First-principles data

r2SCAN shifted to the HSE06 gap gives monoclinic HgCu2SiSeS3 (Cm, #8) a static index of refraction (electronic only) of 2.78, an ε_inf of 7.74, an optical constant n at 589 nm of 3.05, a birefringence Δn at long wavelengths of 0.115, a refractive-index anisotropy at 589 nm of 0.236 and a photon energy hν at the 1 per micron onset of direct absorption of 1.44 eV.

HSE06 + spin-orbit coupling gives orthorhombic SnLa3O6 (Cmc21, #36) a S_c (undoped, 300 K) of 0 uV/K and a S_c (undoped, 600 K) of 1 uV/K.

r2SCAN+rVV10 with HSE06 band edges gives Mg_Al in monoclinic Al2Ag2Te3S (C2, #5) an acceptor level (0/-1) above E_v of 0.08 eV and an acceptor level (0/-1) below E_c of 2.07 eV.

r2SCAN gives tetragonal PdNi4La2As3 (P-4m2, #115) a principal component of the electric field gradient at the lanthanum site of 0.29 ×10²¹ V/m², a η_Q(La) of 0.58, a La NQCC (absolute value) of 1.44 MHz and a highest-frequency La NQR line of 0.297 MHz.

HSE06 + spin-orbit coupling gives holes in trigonal WSc2O6 (P321, #150) (remark: The holes are so heavy that they may hop rather than move in bands, which the calculation assumes) a highest power factor normalised by the relaxation time at room temperature of 12 ×10¹⁰ W/(m K² s), a highest power factor normalised by the relaxation time at 600 K of 13 ×10¹⁰ W/(m K² s) and a highest power factor normalised by the relaxation time at 900 K of 14 ×10¹⁰ W/(m K² s).

rev-vdW-DF2 gives AuCl3 (P21/c) (+1% biaxial strain in the (001) plane) an energy relative to the unstrained structure of 0.058 meV/atom and a mean biaxial stress (tension positive) of 0.121 GPa.

r2SCAN+rVV10 predicts that the (131) surface of TlI-type stannous sulfide (Sn-terminated, with S beneath, from the bulk band edges) has a surface ionization potential of 4.5 eV. Experimentally, SnS (Pnma) has a surface ionisation energy of 4.71 eV (single crystal, 300 K, XPS).

HSE06 gives Va_Sc (q = 0) (site 2 of 2) in orthorhombic ZrSc3N4 (Cmmm, #65) (32-atom cell, from the pure elements) (remark: doubtful: it includes the strain energy of another functional's geometry) a formation energy E_f of 5.3 eV.